Calculated properties

SbO(AsO4) in P212121
functional: r²SCAN
volume of the conventional unit cell: 399.3 Å³
number of formula units Z: 4

orthorhombic PmAcS3 in #62
functional: r2SCAN+rVV10
volume of the conventional unit cell (Z = 4): 507.6 Å³
volume per atom: 25.38 Å³